Calculations on tetragonal Sn2RhRu3Fe2 (P-4m2) with r2SCAN yield a unit cell volume of 118.7 Å³ and a number of atoms in the cell of 8.